Computed values

Compound & Space group & Functional & Bulk modulus [GPa] & observed \\
\hline
Sn$_7$GeO$_{16}$ & Immm, No. 71 & r2SCAN & 210 & - \\
iron ditelluride & Pa-3, No. 205 & r2SCAN & 36 & - \\
CdZnS$_2$ & Pna2$_1$, No. 33 & r2SCAN & 69 & - \\
zinc-blende GaP & F-43m & rVV10 & 75 & bulk modulus 91.43 GPa \\
Mn$_3$CrCoGe$_3$ & P6$_3$22, No. 182 & MACE-MPA-0 (machine-learned potential) & 113 & - \\
KNiO$_2$ & Pmmn, No. 59 & r²SCAN+U & 71 & - \\
NaS & Cmce & PBEsol & 20 & - \\
Ni$_{12}$InSi$_3$ & P4/mmm, No. 123 & SevenNet-0 (machine-learned potential) & 188 & - \\
CaCu$_2$GaGe & I4mm, No. 107 & PBEsol & 84 & - \\
Ti6In2N & I4/mmm & r2SCAN & 134 & - \\
Ba$_8$Zn$_2$Ga & C2/m, No. 12 & r2SCAN & 11 & - \\
Hf5Zn4In & P4/mmm & r2SCAN & 120 & - \\
TiWSeTe$_3$ & P3m1, No. 156 & rVV10 & 37 & - \\
LiSr6Mg23 & Fm-3m & r2SCAN & 29 & - \\
Hf$_2$Rh$_3$Sn & P-3m1, No. 164 & r2SCAN & 180 & - \\
C4H4Li2O6 & C2221 & r²SCAN+rVV10 & 34 & - \\